Simulation summary

Co on Cd2SeTe(001) was studied in r2SCAN with HSE06 band edges (remark: this method failed a lab check: a barrier's change between two contacts on one III–V crystal; this method failed a lab check: a barrier's change between two nitrides or other such compounds on Si or Ge), where its Φ_Bn equals 0.33 eV and its Φ_Bp equals 0.77 eV.
diamond(111) with an YB12 overlayer was studied in r2SCAN with HSE06 band edges (remark: this method failed its lab check), where its Φ_Bn equals 4.54 eV and its Φ_Bp equals 0.76 eV.